Simulation summary

WSeTe (space group P6$_3$mc) by PBE+D3(BJ) => volume of the unit cell 131.5 Å³, number of formula units Z 2
RbCd5 (space group P6/mmm) by PET-MAD-S 1.6 (machine-learned potential) => cell volume V 161.6 Å³, number of formula units Z 1
Zr$_3$Ga$_3$Al$_2$ intermetallic (space group Pmmm) by GGA-PBEsol => volume of the unit cell 142.0 Å³, number of formula units Z 1
WPt intermetallic (space group Pmma) by DFT-LDA => conventional cell volume 59.22 Å³, number of atoms in the cell 4
Cs3P7 (space group R3) by r²SCAN+rVV10 => unit cell volume (hexagonal axes, Z = 3) 1037 Å³, volume per atom 34.57 Å³
WAsBr (space group P$\bar{6}$m2) by rev-vdW-DF2 => conventional cell volume 119.0 Å³, number of formula units Z 2
lithium copper tantalum selenide Li$_2$CuTaSe$_4$ (space group P$\bar{4}$2m) by r²SCAN => unit cell volume 221.5 Å³, number of formula units Z 1
YAlS3 (space group Ama2) by r²SCAN+rVV10 => unit cell volume 506.8 Å³, number of atoms in the cell 20
GaSc$_2$Au intermetallic (space group Fm$\bar{3}$m) by r²SCAN+SOC => unit-cell volume 306.5 Å³, number of atoms in the cell 16
Sb2OSTe (space group C2/m) by r²SCAN+D3(BJ) => volume of the unit cell (Z = 4) 493.7 Å³, volume per atom 24.69 Å³
CoNiSi4 (space group P4/mmm) by GGA-PBEsol => cell volume V (Z = 1) 75.87 Å³
CuAl2-type AgIn$_2$ by PET-OMat-S (machine-learned potential) => unit cell volume 280.6 Å³, number of formula units Z 4
lutetium tantalum oxide LuTaO$_4$ (space group P$\bar{4}$m2) by GGA-PBEsol => unit cell volume (6 atoms) 66.00 Å³
Li$_2$MgGeSe$_4$ (space group I$\bar{4}$2m) by r²SCAN+rVV10 => volume of the unit cell 378.7 Å³, number of atoms in the cell 16, volume per atom 23.67 Å³
HfMo2Se8 (space group P-3m1) by HSE06+D3 => unit cell volume (11 atoms) 320.1 Å³, volume per atom 29.10 Å³
zirconium titanium germanide Zr$_2$TiGe$_2$ (space group P4/mbm) by r²SCAN => volume of the unit cell (Z = 2) 184.5 Å³